Simulation summary

compound & symmetry & method & result \\
\hline
strontium niobium oxynitride & No. 140 & r²SCAN shifted to the HSE06 gap & refractive index at long wavelengths 2.74; electronic permittivity 7.53; refractive index at 589 nm 3.24; birefringence at long wavelengths 0.909; birefringence at 589 nm 2.073; onset of direct absorption at 1 per μm 1.67 eV \\
C28H28Cu2I2N6S2 & P-1 & r²SCAN+rVV10 shifted to the HSE06 gap & refractive index at long wavelengths 1.88; electronic permittivity 3.55; refractive index at 589 nm 1.97; birefringence at long wavelengths 0.342; birefringence at 589 nm 0.446; onset of direct absorption at 1 per μm 2.56 eV \\
GeF$_3$ & No. 225 & r²SCAN shifted to the HSE06 gap & refractive index at long wavelengths 1.53; electronic permittivity 2.34; refractive index at 589 nm 1.55; Abbe number 33; onset of direct absorption at 1 per μm 5.81 eV; theoretical onset above band gap 0.65 eV \\
Nb$_2$Cr$_2$BaO$_{11}$ & No. 5 & r²SCAN+U shifted to the HSE06 gap & refractive index at long wavelengths 2.16; electronic permittivity 4.66; refractive index at 589 nm 2.46; birefringence at long wavelengths 0.025; birefringence at 589 nm 0.046; onset of direct absorption at 1 per μm 2.24 eV \\
Tc(CO)3(OH)·H2O & I-4 & r²SCAN+rVV10 shifted to the HSE06 gap & refractive index at long wavelengths 1.88; electronic permittivity 3.52; refractive index at 589 nm 1.93; birefringence at long wavelengths 0.007; birefringence at 589 nm 0.009; Abbe number 21 \\
LiBrO4·3H2O & P63mc & r²SCAN+rVV10 shifted to the HSE06 gap & refractive index at long wavelengths 1.61; electronic permittivity 2.59; refractive index at 589 nm 1.63; birefringence at long wavelengths 0.032; birefringence at 589 nm 0.032; Abbe number 56 \\
TiSnB$_2$O$_6$ & No. 148 & r²SCAN shifted to the HSE06 gap & refractive index at long wavelengths 2.20; electronic permittivity 4.83; refractive index at 589 nm 2.33; birefringence at long wavelengths 0.047; birefringence at 589 nm 0.026; Abbe number 9.9 \\
C$_{15}$H$_{12}$N$_4$O & No. 2 & r²SCAN+rVV10 shifted to the HSE06 gap & refractive index at long wavelengths 1.89; electronic permittivity 3.57; refractive index at 589 nm 1.97; birefringence at long wavelengths 0.526; birefringence at 589 nm 0.618; Abbe number 14 \\
AuRbF$_6$ & No. 148 & r²SCAN shifted to the HSE06 gap & refractive index at long wavelengths 1.68; electronic permittivity 2.83; refractive index at 589 nm 1.71; birefringence at long wavelengths 0.027; birefringence at 589 nm 0.029; Abbe number 29 \\
C$_8$H$_{13}$NO$_7$ & No. 2 & r²SCAN+rVV10 shifted to the HSE06 gap & refractive index at long wavelengths 1.63; electronic permittivity 2.65; refractive index at 589 nm 1.65; birefringence at long wavelengths 0.277; birefringence at 589 nm 0.304; Abbe number 40 \\
LaNpO$_6$H$_2$ & No. 2 & r²SCAN shifted to the HSE06 gap & refractive index at long wavelengths 1.96; electronic permittivity 3.85; refractive index at 589 nm 2.02; birefringence at long wavelengths 0.272; birefringence at 589 nm 0.295; Abbe number 23 \\
CaGe$_4$O$_9$ & No. 5 & r²SCAN shifted to the HSE06 gap & refractive index at long wavelengths 1.77; electronic permittivity 3.12; refractive index at 589 nm 1.79; birefringence at long wavelengths 0.021; birefringence at 589 nm 0.022; Abbe number 52 \\
Li$_4$Ge$_9$O$_{20}$ & No. 5 & r²SCAN shifted to the HSE06 gap & refractive index at long wavelengths 1.75; electronic permittivity 3.05; refractive index at 589 nm 1.77; birefringence at long wavelengths 0.034; birefringence at 589 nm 0.035; Abbe number 52 \\
OsTl$_3$Na$_3$O$_8$ & No. 12 & r²SCAN shifted to the HSE06 gap & refractive index at long wavelengths 3.11; electronic permittivity 9.67; birefringence at long wavelengths 1.746; birefringence at 589 nm 0.401; onset of direct absorption at 1 per μm 1.15 eV; theoretical onset above band gap 0.18 eV \\
MgCuSi$_2$O$_6$ & No. 15 & r²SCAN shifted to the HSE06 gap & refractive index at long wavelengths 1.68; electronic permittivity 2.83; refractive index at 589 nm 1.70; birefringence at long wavelengths 0.061; birefringence at 589 nm 0.068; Abbe number 52 \\
BiBa$_2$Li$_2$P & No. 187 & r²SCAN+rVV10 shifted to the HSE06 gap & refractive index at long wavelengths 2.94; electronic permittivity 8.64; refractive index at 589 nm 3.75; birefringence at long wavelengths 0.179; birefringence at 589 nm 0.006; onset of direct absorption at 1 per μm 1.47 eV \\